Crystal & Symmetry & Functional & Result \\
\hline
rhombohedral barium hexafluorostannate & R$\bar{3}$m, no. 166 & PET-MAD-S 1.6 (machine-learned potential) & cell volume V (hexagonal axes, Z = 3) 363.3 Å³ \\
Pt2Ga3 & P-3m1 & PET-OMAD-S (machine-learned potential) & volume of the conventional unit cell 81.35 Å³; number of formula units Z 1 \\
trigonal GaIn$_{2}$BAs$_{4}$ & P3m1, no. 156 & DFT-LDA & volume of the unit cell 179.7 Å³; number of atoms in the cell 8 \\
trigonal Ga$_{7}$AlSe$_{5}$S$_{3}$ & P3m1, no. 156 & r²SCAN+D3(BJ) & unit cell volume 373.8 Å³; number of atoms in the cell 16; volume per atom 23.36 Å³ \\
Mo2InGaO8 & Imm2 & HSE & volume of the unit cell 269.8 Å³; number of atoms in the cell 24 \\
tetragonal AuInSn & P4/nmm, no. 129 & SevenNet-0 (machine-learned potential) & conventional cell volume (Z = 2) 153.9 Å³ \\
hexagonal AuIn & P6$_{3}$/mmc, no. 194 & AM05 & unit cell volume (Z = 2) 87.65 Å³; volume per atom 21.91 Å³ \\
triclinic LuScSiGeO$_{7}$ & P1, no. 1 & MACE-MPA-0 (machine-learned potential) & cell volume V 140.2 Å³; number of formula units Z 1; volume per atom 12.74 Å³ \\